Simulation summary

When WSTe on PtS2 is calculated with r2SCAN+rVV10 with HSE06 band edges (remark: unreliable, as it has next to no gap), the E_c(WSTe) - E_c(PtS2) is 1.15 eV.